Simulation summary

Within r²SCAN, Rh2MnSc in No. 225 is found to have a reflectivity for light of wavelength 450 nm of 46 %, a reflectivity for light of wavelength 550 nm of 53 %, a reflectivity for light of wavelength 633 nm of 60 % and a reflectivity for light of wavelength 650 nm of 61 %. Within r²SCAN, Al9Ir3Sr2 in No. 63 is found to have an intraband plasma frequency of 3.15 eV, a √⟨v_F²⟩ of 4.95 ×10⁵ m/s, a resistivity–mean free path product (ρλ) of 25.9 ×10⁻¹⁶ Ω m², a minimum unscreened plasma frequency of 1.43 eV, a highest plasma frequency ω_p in any direction of 3.84 eV and a ρλ along the most favorable axis of 17.4 ×10⁻¹⁶ Ω m². R-3m PtCoO2(01-12) on F-43m ScAuSn(110) was studied in r²SCAN+rVV10, where its minimum distance across the interface d_min equals 1.99 angstrom and its interfacial dipole shift equals 0.622 eV. GaZn3Au4Ca2 in No. 115 was studied in r²SCAN, where its Au–Zn nearest-neighbor distance equals 2.49 angstrom, its Au–Ga nearest-neighbor distance equals 2.59 angstrom and its Ca–Zn nearest-neighbor distance equals 3.35 angstrom. Within r²SCAN, BaAu2S2 in I41/amd is found to have a shear elastic modulus of 10 GPa and an elastic modulus (E) of 28 GPa. PdOsLu in No. 1 was studied in r²SCAN, where its net magnetic moment μ equals 0.0 μ_B/atom. Ru4HfSc3 in No. 166 was studied in r²SCAN, where its V_zz(Hf) equals 0.61 ×10²¹ V/m², its EFG asymmetry parameter η at the Hf site equals 0.00, its absolute value of the nuclear quadrupole coupling constant of hafnium equals 49.4 MHz and its highest NQR transition frequency for Hf equals 10.6 MHz. CuCoTi2 in No. 123 was studied in r²SCAN, where its average interband dielectric loss factor ε″ over the 800–2500 nm band equals 29. Within r²SCAN, BiLi6KO6 in No. 166 (at a temperature of 300 K) is found to have an a-axis lattice thermal conductivity of a single 100 nm grain of 4.7 W/(m·K), a single-grain lattice thermal conductivity κ_l (b axis, 100 nm grain) of 4.7 W/(m·K) and a lattice thermal conductivity κ_L of an individual 100 nm crystallite along the c axis of 5.4 W/(m·K). half-Heusler PtTiGe (+2% [001] uniaxial strain) was studied in HSE, where its lowest zone-center optical phonon frequency (negative if imaginary) equals 198.9 cm^-1. Within r²SCAN, Sn2TiO6 in No. 136 is found to have an average LO phonon energy of 81 meV. CeCa2Tl3S6 in No. 12 was studied in r²SCAN+rVV10, where its Ce–S nearest-neighbor distance equals 2.72 angstrom, its Ca–S nearest-neighbor distance equals 2.83 angstrom and its Tl–S nearest-neighbor distance equals 3.10 angstrom. Within GGA-PBEsol, CuNiO2 in C2/m (+1% biaxial strain in the (001) plane) is found to have a V/N of 9 Å³ per atom. CuGe2Se4 in No. 111 was studied in r²SCAN+rVV10, where its absorption cross section per unit volume of a small sphere in water from 400 to 700 nm equals 11 μm²/μm³ and its absorption cross section per unit volume of a small sphere in water from 700 to 1350 nm equals 11 μm²/μm³. AlNi4Hf2Mg in No. 149 was studied in r²SCAN, where its ΔE_f equals -0.5 eV atom⁻¹. Within r²SCAN, W2VTi in No. 225 is found to have a volumetric mass density of 12.84 g/cc, an energy relative to competing phases of 111 meV per atom, an atomisation energy per atom of 6.28 eV atom⁻¹ and a Fermi-level density of states of 1.14 per eV per atom.